Simulation summary

Formula; Symmetry; Method; Result
Cs3Bi3Te2SSe3; Cm, No. 8; PET-OMat-S (machine-learned potential); "volume of the unit cell 884.4 Å³; number of atoms in the cell 24"
SiGe; P-6m2, No. 187; PET-OMat-S (machine-learned potential); "conventional cell volume 87.84 Å³; number of formula units Z 2"
ScGaO3; R32; DFT-PBEsol; "volume of the unit cell (hexagonal axes, 60 atoms) 640.8 Å³; volume per atom 10.68 Å³"
half-Heusler TiPtSn; F-43m; r²SCAN+rVV10; cell volume (12 atoms) 235.1 Å³